DFT results

Calculations on non-crystalline (SiO$_2$)$_{0.526}$(GeO$_2$)$_{0.331}$(Al$_2$O$_3$)$_{0.074}$(B$_2$O$_3$)$_{0.069}$ with r²SCAN+rVV10 (remark: a learned potential made the glass) yield an electronic dielectric constant of 2.38 and a static dielectric constant of 5.02.